Calculations on Hg2Be2Se3Te (R3m) with PBEsol yield an enthalpy of formation of -0.31 eV atom⁻¹.

Calculations on Ca3C3Se (P1) (at a temperature of 300 K) with r2SCAN yield a Λ_median of heat-carrying phonons of 16 nm, a median group speed of heat-conducting phonon modes of 3.7 km s⁻¹ and a median relaxation time of heat-carrying phonons of 4.0 ps.

With PBEsol, we obtain for Cu2ScYGe2 (P3m1) a V/N of 17.1 Å³/atom.

With PET-OMat-S (machine-learned potential), we obtain for the (100) surface of Ca3Ag2Zn (Cmmm) (7.7 Å film) a surface formation energy of 0.52 J m⁻².

With r2SCAN+rVV10, we obtain for Sn2Ba5As6 (Pbam) a V/N of 32.5 Å³/atom.

Calculations on Ti2K6O7 (P2_1/c) with r2SCAN yield a G-modulus of 18.1 GPa, an elastic modulus of 46.7 GPa, a Poisson's ratio of 0.29, a mass density of 2.57 g/cm3, a bulk modulus −V(∂P/∂V) of 36.3 GPa and a universal anisotropy factor AU of 0.21.

With r2SCAN+rVV10 with HSE06 band edges, we obtain for a NdSe(100) contact to SrAs(10-10) (remark: this method failed a lab check: a barrier's change between two metals on one substrate; 4f levels left out) a ΦBn of -0.0460 eV and a ΦBp of 0.617 eV.

With r2SCAN+D4, we obtain for Si3C2S2 (P4_2/nmc) a mass density of 2.82 g/cm3 and an E_hull (compound itself excluded from the hull) of 89 meV atom⁻¹.

Calculations on TaCrSrBaO6 (F-43m) with HSE06 (remark: not the ground state) yield a max. Γ phonon freq. (computed cell) of 848.2 cm^-1, a largest local spin magnetic moment μ_spin of 2.582 μ_B and an alloy formation enthalpy from the I4/m parent compounds Sr2CrTaO6 and Ba2CrTaO6 of 7.104 meV atom⁻¹.

Calculations on GaCuTa (I4/mmm) with r2SCAN yield a mean imaginary part of the interband dielectric function from 800 to 2500 nm of 28.

With PBEsol, we obtain for NiCo3 (Pm-3m) (pressurized to 1.5 GPa) a V/N of 10.3 Å³/atom.

With HSE06, we obtain for perovskite CrTlO3 a computed smallest valence-to-conduction band separation at the same k-point of 1.61 eV.

With r2SCAN+rVV10, we obtain for N6H15Ta2Cl7 (Cmcm) an electron effective mass mn* (density of states) of 2.6 m_e, a 300 K effective density of conduction-band states NC of 1e+20 per cm³, a splitting between the lowest and second-lowest conduction bands of 0.06 eV, a hole effective mass of 4.0 m_e, a hole density-of-states effective mass of 8.4 m_e and an effective density of states in the valence band at 300 K of 6.1e+20 per cm³.

With r2SCAN+rVV10, we obtain for InTl2KBr4 (P2/m) an energy above the convex hull of 36 meV atom⁻¹, an atomisation energy per atom of 2.90 eV atom⁻¹, a mass density of 5.15 g/cm3 and a DFT+SOC formation energy of -1.076 eV atom⁻¹.

Calculations on Cu3La5 (P4/mmm) with r2SCAN yield a G-modulus of 20.7 GPa, an elastic modulus of 53.1 GPa, a Poisson's ratio of 0.29, a mass density of 6.62 g/cm3, a bulk modulus −V(∂P/∂V) of 41.0 GPa and a universal anisotropy factor AU of 0.07.

With PET-MAD-S 1.6 (machine-learned potential), we obtain for In3Hg3As2PSe3 (Cm) a V/N of 28.4 Å³/atom.

Calculations on TlPtZrLi (F-43m) with r2SCAN shifted to the HSE06 gap yield a direct-transition absorption coefficient α(589 nm) of 5.0 per μm and an ideal solar cell efficiency η (thickness L = 0.5 μm, direct absorption) of 11.4 %.

With r2SCAN with HSE06 band edges, we obtain for a F-for-O substitution in orthorhombic calcium zirconium oxide (Pnma) (Wyckoff position 8d at (0.2, 0.56, 0.7)) (remark: further charges may be stable) an E_ZPL (hole capture, initial charge 0) of 5.37 eV, a mean phonon energy ħω for hole capture at q = 0 of 77 meV and an emission peak energy for radiative hole capture in charge state 0 of 4.67 eV.

Calculations on Ta on Al's site in alpha-Al2O3 (R-3c) with r2SCAN with HSE06 band edges yield an acceptor ionization energy (0/1-) of 6.86 eV, a (0/1-) level's depth below the conduction band minimum of 1.24 eV, a (1-/2-) level relative to the valence band maximum of 7.88 eV and a (1-/2-) level's depth below the conduction band minimum of 0.22 eV.

With r2SCAN with spin–orbit coupling, we obtain for InAgSeS (Cc) (remark: The undoped crystal's own electrons and holes change the coefficient by 10 μV/K or more up to 10¹⁹ per cm³ at 900 K, and the second set's often at heavier doping and lower temperature too. Those values, of which some even have their sign reversed, hang on the gap, and on giving electrons and holes the same relaxation time. r2SCAN usually makes a gap too narrow. HSE06 gives these bands a gap of 1.22 eV) a thermoelectric power of the undoped crystal along its lowest-resistivity direction at 600 K of -374 uV/K, a thermoelectric power of the undoped crystal along its lowest-resistivity direction at 900 K of -270 uV/K, a zero-doping Seebeck coefficient at 600 K in the second most conductive principal direction of -429 uV/K, a zero-doping Seebeck coefficient at 900 K in the second most conductive principal direction of -282 uV/K, an intrinsic Seebeck coefficient along the least conductive principal axis at 600 K of -426 uV/K and an intrinsic Seebeck coefficient along the least conductive principal axis at 900 K of -289 uV/K.

Calculations on UFeCsSe3 (Cmcm) with r2SCAN+rVV10 yield an enthalpy of formation of -1.28 eV atom⁻¹.

Calculations on OsNaO4 (I4_1/a) with r2SCAN yield a conduction-band effective mass of 3.90 m_e.

Calculations on the 2D heterostructure CdPSe3/In2Se3-oct with HSE06 with r2SCAN's spin-orbit shift yield a computed band gap of In2Se3-oct of 1.504 eV and a computed band gap of CdPSe3 of 2.368 eV.

Calculations on Sn4CuIr3Ca2 (P-4m2) with r2SCAN yield an absorption cross section per particle volume (C_abs/V) for a small sphere immersed in water, 400 to 700 nm of 27 μm²/μm³ and an absorption cross section per particle volume (C_abs/V) for a small sphere immersed in water, 700 to 1350 nm of 4.8 μm²/μm³.